Q: What does r2SCAN meta-GGA give for GaAlPN (Pmm2, orthorhombic)?
A: The volume of the unit cell (4 atoms) is 60.47 Å³.

Task: estimate the r2SCAN meta-GGA result for CsErZnTe₃ (Cmcm, orthorhombic).
Answer: unit-cell volume 872.6 Å³ and number of formula units Z 4

Task: estimate the r²SCAN+rVV10 result for BaSr₃Ir (P2₁, monoclinic).
Answer: unit-cell volume (10 atoms) 454.6 Å³

Q: What does r2SCAN meta-GGA give for Ni4Cu5Sn3 (P3m1)?
A: The conventional cell volume is 159.6 Å³, the number of formula units Z is 1 and the volume per atom is 13.30 Å³.

Q: What does GFN1-xTB (tight binding) give for Mo2S3Se (P21/m) (remark: doubtful: it relaxed to a cell whose proportions differ from the given one's by over 8%)?
A: The conventional cell volume is 222.1 Å³ and the number of atoms in the cell is 12.

Task: estimate the r2SCAN meta-GGA result for TiMn₅Al₄ (P4/mmm, tetragonal).
Answer: unit cell volume (Z = 1) 141.3 Å³

Q: What does LAK give for WMo (Cmmm, orthorhombic)?
A: The conventional cell volume is 65.73 Å³ and the number of formula units Z is 2.

Q: What does MACE-MPA-0 (machine-learned potential) give for SrMg₂La (P4/mmm, tetragonal)?
A: The volume of the conventional unit cell is 134.3 Å³ and the number of atoms in the cell is 4.

Q: What does SevenNet-0 (machine-learned potential) give for Hf4CN (P2/c)?
A: The cell volume V (Z = 2) is 196.9 Å³.

Task: estimate the DFT (PBE) result for HfNbN₂ (P6̄m2, hexagonal).
Answer: unit cell volume (4 atoms) 44.79 Å³ and volume per atom 11.20 Å³

Task: estimate the r²SCAN+rVV10 result for Ir4Sb9As3 (R3).
Answer: unit cell volume (hexagonal axes, 48 atoms) 1130 Å³

Task: estimate the DFT-LDA result for BaSr3Mg2Sb4 (Cm).
Answer: unit cell volume (20 atoms) 665.7 Å³

Task: estimate the DFT (PBE) result for antifluorite lithium sulfide.
Answer: unit-cell volume 185.2 Å³ and number of formula units Z 4

Q: What does r2SCAN meta-GGA give for MgAg₅Zn (P4/mmm, tetragonal)?
A: The unit cell volume (7 atoms) is 125.3 Å³.

Task: estimate the r2SCAN meta-GGA result for FePd₂Cu (I4/mmm, tetragonal).
Answer: unit cell volume (8 atoms) 108.0 Å³ and volume per atom 13.50 Å³

Q: What does r2SCAN meta-GGA give for Li₂TaF₇ (R3m, rhombohedral)?
A: The volume of the unit cell (hexagonal axes) is 481.5 Å³ and the number of atoms in the cell is 30.

Task: estimate the PET-OMat-S (machine-learned potential) result for NiAl₄Sn (P4/mmm, tetragonal).
Answer: unit cell volume (6 atoms) 113.7 Å³

Task: estimate the r2SCAN meta-GGA result for rubidium hexafluoroniobate (R3̄, rhombohedral).
Answer: unit cell volume (hexagonal axes) 388.3 Å³ and number of formula units Z 3

Task: estimate the r2SCAN meta-GGA result for TiNbP₂ (R3m, rhombohedral).
Answer: unit cell volume (hexagonal axes, 12 atoms) 189.9 Å³

Q: What does r2SCAN meta-GGA give for Sr₇Ti₉P₄O₁₆ (P4/mmm, tetragonal)?
A: The cell volume is 500.8 Å³ and the number of formula units Z is 1.

Q: What does MACE-MPA-0 (machine-learned potential) give for NiB (Cmcm)?
A: The cell volume (8 atoms) is 63.52 Å³ and the volume per atom is 7.940 Å³.

Q: What does revPBE+D3 give for skutterudite iridium triarsenide?
A: The volume of the conventional unit cell is 604.5 Å³ and the number of formula units Z is 8.

Q: What does LAK give for chalcopyrite cadmium germanium phosphide (I4̄2d, tetragonal)?
A: The conventional cell volume is 376.6 Å³ and the number of atoms in the cell is 16.

Q: What does MACE-MPA-0+D3(BJ) (machine-learned potential) give for Al₂PAs (R3m, rhombohedral)?
A: The volume of the conventional unit cell (hexagonal axes, 12 atoms) is 256.2 Å³.